Simulation summary

| formula | functional | remark | out-of-plane static dielectric constant of the film material (bulk value) | electronic contribution to the film material's bulk dielectric constant along the normal |
|---|---|---|---|---|
| P4$_2$/mnm MgF$_2$(101) on an Im$\bar{3}$m Fe(110) substrate | r²SCAN+rVV10 | this method missed its lab check | 4.72 | 1.98 |